monoclinic NaAsTe2 (C2) was studied in r²SCAN+rVV10, where its conduction-band density-of-states effective mass equals 0.63 m_0, its conduction band effective density of states Nc at 300 K equals 1.3e+19 per cm³, its energy difference between the first and second conduction bands equals 0.55 eV, its hole mass equals 0.54 m_0, its density of states effective mass of holes equals 1.4 m_0 and its NV (300 K) equals 4.1e+19 per cm³.

Ag2HfTeO6 (R3) was studied in r2SCAN, where its heat of formation equals -1.65 eV per atom.

A 2D sheet of HfSSe (at the lattice parameters of TaSSe) was studied in r2SCAN, where its ionization potential equals 6.31 eV.

tetragonal potassium radium americium oxide K2RaAm2O7 (I4/mmm) was studied in r2SCAN, where its number of electrons in occupied 2p states per O atom equals 4.8 and its band center ε_2p − E_VBM of occupied O states equals -2.32 eV.